First-principles data

PET-OMat-S (machine-learned potential) predicts that SnZrO4 (P21/c, #14) has a cell volume (Z = 2) of 154.6 Å³ and a volume per atom of 12.88 Å³. r2SCAN predicts that Rh3CeB (Pm-3m, #221) has a cell volume (5 atoms) of 74.50 Å³. PET-OMat-S (machine-learned potential) predicts that ZrRu2N3 (P4/mmm) has a unit cell volume (12 atoms) of 127.9 Å³ and a volume per atom of 10.65 Å³. r2SCAN gives MoNi14Pt (Amm2) a unit cell volume of 360.3 Å³ and a number of formula units Z of 2.